* orthorhombic intermetallic TiW [Cmmm, no. 65]: PBE unit cell volume 64.67 Å³, number of formula units Z 2
* rhombohedral cadmium titanium nitride (CdTiN2) [R-3m, no. 166]: r2SCAN unit cell volume (hexagonal axes) 136.0 Å³, number of atoms in the cell 12, volume per atom 11.33 Å³
* KLi3I4 [Pm-3m]: PBE+D3(BJ) unit cell volume 249.2 Å³, number of formula units Z 1
* NbGeSb [P4/nmm]: r2SCAN unit cell volume 115.0 Å³, number of atoms in the cell 6, volume per atom 19.16 Å³
* orthorhombic BaGeHgTe4 [Ama2, no. 40]: HSEsol unit cell volume (Z = 4) 1002 Å³, volume per atom 35.80 Å³
* MnPt9Au2 [P4/mmm]: MACE-MPA-0 (machine-learned potential) unit cell volume (12 atoms) 189.6 Å³
* Co8Te [I4/mmm]: r2SCAN unit cell volume 213.5 Å³, number of formula units Z 2
* tetragonal InSb2Sn [P4/mmm, no. 123]: PBEsol unit cell volume (4 atoms) 111.3 Å³
* orthorhombic ordered PbS0.2Se0.8 [Immm, no. 71]: PET-MAD-S 1.6 (machine-learned potential) unit cell volume 580.4 Å³, number of atoms in the cell 20
* In3PSb2 [Imm2]: PBEsol unit cell volume 371.7 Å³, number of atoms in the cell 12
* orthorhombic ruthenium palladium aluminum germanide (Ru3Pd3Al5Ge) [Cmm2, no. 35]: PBEsol unit cell volume (Z = 2) 327.6 Å³
* Lu2YFe3Al3 [R-3m]: r2SCAN unit cell volume (hexagonal axes, 54 atoms) 963.4 Å³, volume per atom 17.84 Å³